[r2SCAN] tetragonal Hf2LaRbO6 (#125): formation energy per atom = -3.5 eV per atom
[r2SCAN+D4] orthorhombic C2ONSF (#62): formation energy per atom = -0.4 eV per atom
[r2SCAN] tetragonal PtRa7Na (#107): formation energy per atom = -0.2 eV per atom
[r2SCAN+U] monoclinic Cr3FeLi3O8 (#12): formation energy per atom = -2.2 eV per atom